compound; method; result
TaN(112̄0) (P6̄2m)/LaSe(100); r2SCAN+rVV10; smallest cross-interface atomic separation 2.52 Å
TaO₂(110)/SrAu₂O₄(112); r2SCAN+rVV10; "smallest cross-interface atomic separation 1.77 Å; potential step due to the interface dipole -1.60 eV"
P-6m2 WN(10-12) on Amm2 BaTiO3(100); r2SCAN+rVV10; "smallest cross-interface atomic separation 1.93 Å; potential step due to the interface dipole -0.02 eV"
hexagonal NbN(101̄0)/ScVO₄(110); r2SCAN+rVV10; "smallest cross-interface atomic separation 2.01 Å; potential step due to the interface dipole -0.415 eV"
P4/mmm FeNi(101) on P6/mmm CoSn(0001); r2SCAN+rVV10; smallest cross-interface atomic separation 2.44 Å
Pt₅Se₄(001)/trigonal Si₃N₄(101̄0); r2SCAN+rVV10; "smallest cross-interface atomic separation 1.99 Å; potential step due to the interface dipole -0.198 eV"
WB(001)/ferroelectric orthorhombic HfO₂(100); r2SCAN+rVV10; "smallest cross-interface atomic separation 2.09 Å; potential step due to the interface dipole 0.07 eV"
HfSi₂(001)/ScAlO₃(001); r2SCAN+rVV10; "smallest cross-interface atomic separation 1.75 Å; potential step due to the interface dipole 1.04 eV"